First-principles data

[r2SCAN] CrB-type AlZr: cell volume = 157.0 Å³, number of formula units Z = 4
[PBEsol] GaTi2 (space group P6_3/mmc, No. 194): cell volume (Z = 2) = 94.22 Å³